DFT results

r2SCAN + spin-orbit coupling predicts that monoclinic GeAs (C2/m) (remark: The undoped crystal's own electrons and holes change the coefficient by 10 μV/K or more up to 10¹⁹ per cm³ at 900 K, and the second set's often at heavier doping and lower temperature too. Those values hang on the gap, and on giving electrons and holes the same relaxation time. r2SCAN usually makes a gap too narrow. HSE06 gives these bands a gap of 0.93 eV) has a undoped conductivity over relaxation time (best conducting, 600 K) of 0.012 ×10¹⁸ per Ω m s, a undoped conductivity over relaxation time (best conducting, 900 K) of 0.22 ×10¹⁸ per Ω m s, a undoped conductivity over relaxation time (second, 600 K) of 0.0095 ×10¹⁸ per Ω m s, a undoped conductivity over relaxation time (second, 900 K) of 0.18 ×10¹⁸ per Ω m s, a undoped conductivity over relaxation time (third, 600 K) of 0.0055 ×10¹⁸ per Ω m s and a undoped conductivity over relaxation time (third, 900 K) of 0.10 ×10¹⁸ per Ω m s.

DFT-HSE06 predicts that a $\mathrm{O_{S}}$ center in In$_2$S$_2$Te (I4$_1$md) (1 of 12 replaced) has a theoretical widest gap near the Fermi level of 2.345 eV and a theoretical gap between filled and empty levels of 2.345 eV.